DFT-PBEsol predicts that Ca2ZnSi (space group Amm2, no. 38) has a conventional cell volume (Z = 2) of 195.5 Å³.